DFT results

PET-OMat-S (machine-learned potential) predicts that Pt2CoAl3 in P4/mmm has a unit cell volume of 81.99 Å³, a number of formula units Z of 1 and a volume per atom of 13.66 Å³.
DFT (r2SCAN) gives CoCuS4 in P2_1/c, No. 14 a unit cell volume (12 atoms) of 179.9 Å³ and a volume per atom of 14.99 Å³.
DFT (r2SCAN) gives V2AlN in R-3m a conventional cell volume (hexagonal axes) of 140.9 Å³ and a number of atoms in the cell of 12.
PET-OMat-S (machine-learned potential) predicts that NbTiSi4 in Amm2, No. 38 has a unit cell volume of 176.7 Å³ and a number of atoms in the cell of 12.
PET-MAD-S 1.6 (machine-learned potential) gives AlAuTe2 in I-42d, No. 122 a conventional cell volume (Z = 4) of 479.7 Å³ and a volume per atom of 29.98 Å³.
r2SCAN+rVV10 gives C10H20CuN2O6 in P2_1/c, No. 14 a unit cell volume of 691.1 Å³, a number of formula units Z of 2 and a volume per atom of 8.860 Å³.
DFT (r2SCAN) predicts that Zr2Pd2Al in C2/c has a conventional cell volume (20 atoms) of 361.6 Å³.
DFT-PBEsol gives CrGeO4 in P-42_1m, No. 113 a cell volume V of 112.5 Å³, a number of atoms in the cell of 12 and a volume per atom of 9.376 Å³.
optB88-vdW predicts that Sn2SiGe3 in P3m1, No. 156 has a unit cell volume of 166.2 Å³ and a number of atoms in the cell of 6.
DFT (r2SCAN) gives InAl4SbAs4 in R3m a cell volume V (hexagonal axes) of 756.6 Å³ and a number of formula units Z of 3.
rev-vdW-DF2 gives Rb2NaGaAs2 in Ibam a unit-cell volume of 699.6 Å³ and a number of formula units Z of 4.
DFT (r2SCAN) gives ZrIn2CaO6 in R32, No. 155 a cell volume (hexagonal axes) of 391.8 Å³ and a number of atoms in the cell of 30.
hybrid DFT (HSE06) gives chalcopyrite Ga0.5Al0.5As a conventional cell volume of 367.2 Å³ and a number of atoms in the cell of 16.
r2SCAN+rVV10 predicts that Bi3La2Ba2 in P1, No. 1 has a cell volume of 1063 Å³ and a number of formula units Z of 4.
PET-OMat-S (machine-learned potential) gives AlInSc2N4 in C2/m, No. 12 a cell volume of 178.4 Å³ and a number of formula units Z of 2.
r2SCAN+rVV10 predicts that SnBa4As4 in P4_2/nmc, No. 137 has a cell volume of 629.6 Å³ and a number of atoms in the cell of 18.
DFT (r2SCAN) gives RbSbO2 in C2/c, No. 15 a volume of the unit cell (Z = 4) of 337.5 Å³.
DFT (r2SCAN) gives Y6PS5 in C2/m, No. 12 a unit-cell volume of 514.8 Å³, a number of atoms in the cell of 24 and a volume per atom of 21.45 Å³.
r2SCAN+rVV10 gives Cu2RhAl3 in Cmmm a volume of the unit cell of 155.4 Å³ and a number of formula units Z of 2.
DFT (r2SCAN) predicts that Hf2Fe2Ba4O11 in P4/mmm, No. 123 has a unit cell volume of 276.1 Å³ and a number of formula units Z of 1.
DFT (r2SCAN) gives Ga2IrNi9 in P4/mmm, No. 123 a volume of the unit cell (Z = 1) of 135.2 Å³ and a volume per atom of 11.27 Å³.
DFT (r2SCAN) gives Ti3Fe3C in P4/nmm a conventional cell volume (14 atoms) of 175.0 Å³ and a volume per atom of 12.50 Å³.
hybrid DFT (HSE06) gives TaCo3Zn2 in P4/mmm (remark: doubtful: the cell isn't fully relaxed) a unit cell volume of 83.73 Å³ and a number of formula units Z of 1.
DFT (r2SCAN) gives GaAg6 in C2/m, No. 12 a unit-cell volume of 239.2 Å³ and a number of atoms in the cell of 14.